Calculated properties

Formula & Space group & System & Theory & avg. 1NN radial relaxation around the defect (+ outward, − inward) [angstrom] & Largest host-atom relaxation distance [angstrom] \\
\hline
Pt4SSe5Te2 & Pm & neutral Te vacancy (site 2 of 2), 24-atom cell & r2SCAN+D3(BJ) & 0.048 & 0.070 \\